Calculated properties

## SnGe$_{3}$Si$_{4}$ [I-42m]
HSE06 results
total spin moment: 0.00 μB per formula unit

## CaAlTiN3 [Cmcm]
HSE06 results
magnetic moment: 0.00 μB/formula unit

## SrEuPt$_{2}$ [Cmcm]
r²SCAN results
net moment: 0.00 μB/formula unit

## Ag$_{23}$SnTcSb$_{7}$O$_{32}$ [C2]
r²SCAN results
magnetic moment: 0.00 μB/formula unit

## CeNiGa2 [Cmmm]
r²SCAN results
remark: the magnetic order is undecided
net moment per formula unit: 0.00 μB

## Co$_{3}$NiAl$_{6}$ [Amm2]
HSE06 results
remark: another spin order may be lower
net magnetic moment: 3.07 μB per formula unit

## Ba$_{3}$MnSb$_{2}$O$_{6}$ [P-3m1]
HSE12s results
remark: other calculations of this phase find no net moment
magnetic moment: 4.45 μB/formula unit

## PbLa2S4 [I-42d]
r2SCAN+rVV10 results
magnetic moment: 0.00 μB/formula unit